Calculated properties

Formula, Symmetry, System, Theory, Result
Nb3V2Te4, Cm, "double counting: fixed, bands: r2scan, kelvin: 600", "r2SCAN+DMFT at 600 K with a fixed double counting, paramagnetic", "DMFT gap in the paramagnetic phase 0.0 eV; maximum persistent local moment μ_loc (one Cartesian component, paramagnetic DMFT) 1.42 Bohr magnetons; highest DMFT-calculated instantaneous local moment along the quantization axis 2.27 Bohr magnetons"
Lu2Co3Ru, R-3m, "double counting: fixed, bands: pbesol, kelvin: 600", "PBEsol+DMFT at 600 K with a fixed double counting, paramagnetic", DMFT gap in the paramagnetic phase 0.0 eV; mass enhancement m*/m from DFT+DMFT 1.59; DMFT electronic specific heat coefficient per formula unit 30.4 mJ/(mol K²); long-time local moment from DMFT 0.43 Bohr magnetons; instantaneous local moment from dynamical mean-field theory 1.535 Bohr magnetons
Nb3Mn3GeSiB, P-6, "double counting: fixed, bands: pbesol, kelvin: 600", "PBEsol+DMFT at 600 K with a fixed double counting, paramagnetic", "DMFT gap in the paramagnetic phase 0.0 eV; mass enhancement m*/m from DFT+DMFT 2.21; DMFT electronic specific heat coefficient per formula unit 34.4 mJ/(mol K²); maximum persistent local moment μ_loc (one Cartesian component, paramagnetic DMFT) 1.02 Bohr magnetons; highest DMFT-calculated instantaneous local moment along the quantization axis 2.28 Bohr magnetons"
ZrMnB4, Pbam, "double counting: fixed, bands: pbesol, kelvin: 300", "PBEsol+DMFT at 300 K with a fixed double counting, paramagnetic", "DMFT gap in the paramagnetic phase 0.0 eV; mass enhancement m*/m from DFT+DMFT 1.50; DMFT electronic specific heat coefficient per formula unit 7.4 mJ/(mol K²); maximum persistent local moment μ_loc (one Cartesian component, paramagnetic DMFT) 0.30 Bohr magnetons; highest DMFT-calculated instantaneous local moment along the quantization axis 1.93 Bohr magnetons"
TiFeAs, P-62m, -, "r2SCAN+DMFT at 600 K with a fixed double counting, paramagnetic", DMFT gap in the paramagnetic phase 0.0 eV; instantaneous local moment from dynamical mean-field theory 1.961 Bohr magnetons; long-time local moment from DMFT 1.12 Bohr magnetons
Ca2NiSi, R3m, -, "r2SCAN+DMFT at 600 K with a fixed double counting, paramagnetic", DMFT gap in the paramagnetic phase 0.0 eV; mass enhancement m*/m from DFT+DMFT 1.06; instantaneous local moment from dynamical mean-field theory 0.908 Bohr magnetons; long-time local moment from DMFT 0.03 Bohr magnetons
FeCoSi2, P21, -, "PBEsol+DMFT at 600 K with a fixed double counting, paramagnetic", "DMFT gap in the paramagnetic phase 0.0 eV; mass enhancement m*/m from DFT+DMFT 1.58; DMFT electronic specific heat coefficient per formula unit 15.2 mJ/(mol K²); highest DMFT-calculated instantaneous local moment along the quantization axis 1.64 Bohr magnetons; maximum persistent local moment μ_loc (one Cartesian component, paramagnetic DMFT) 0.42 Bohr magnetons"
Y4Fe3CoB4, Pmm2, -, "PBEsol+DMFT at 600 K with a fixed double counting, paramagnetic", "DMFT gap in the paramagnetic phase 0.0 eV; mass enhancement m*/m from DFT+DMFT 1.67; DMFT electronic specific heat coefficient per formula unit 42.5 mJ/(mol K²); highest DMFT-calculated instantaneous local moment along the quantization axis 2.00 Bohr magnetons; maximum persistent local moment μ_loc (one Cartesian component, paramagnetic DMFT) 0.96 Bohr magnetons"
Fe5(PO4)4, P-1, "double counting: fixed, bands: pbesol, kelvin: 600", "PBEsol+DMFT at 600 K with a fixed double counting, paramagnetic", "DMFT gap in the paramagnetic phase 0.5 eV; maximum persistent local moment μ_loc (one Cartesian component, paramagnetic DMFT) 4.27 Bohr magnetons; highest DMFT-calculated instantaneous local moment along the quantization axis 4.32 Bohr magnetons"
Ti10Ga3Sb3, Fmm2, "u: 4.1, double counting: fixed, bands: r2scan, kelvin: 600", "r2SCAN+DMFT at 600 K with U = 4.1 eV and a fixed double counting, paramagnetic", "DMFT gap in the paramagnetic phase 0.0 eV; mass enhancement m*/m from DFT+DMFT 1.25; DMFT electronic specific heat coefficient per formula unit 26.8 mJ/(mol K²); maximum persistent local moment μ_loc (one Cartesian component, paramagnetic DMFT) 0.19 Bohr magnetons; highest DMFT-calculated instantaneous local moment along the quantization axis 1.637 Bohr magnetons"
Co3RuGa4, Pmmm, -, "r2SCAN+DMFT at 600 K with a fixed double counting, paramagnetic", DMFT gap in the paramagnetic phase 0.0 eV; mass enhancement m*/m from DFT+DMFT 1.46; DMFT electronic specific heat coefficient per formula unit 11.0 mJ/(mol K²); instantaneous local moment from dynamical mean-field theory 1.425 Bohr magnetons; long-time local moment from DMFT 0.18 Bohr magnetons
CaNi2SiH, Cmcm, -, "PBEsol+DMFT at 600 K with a fixed double counting, paramagnetic", "DMFT gap in the paramagnetic phase 0.0 eV; mass enhancement m*/m from DFT+DMFT 1.20; DMFT electronic specific heat coefficient per formula unit 4.7 mJ/(mol K²); highest DMFT-calculated instantaneous local moment along the quantization axis 0.95 Bohr magnetons; maximum persistent local moment μ_loc (one Cartesian component, paramagnetic DMFT) 0.10 Bohr magnetons"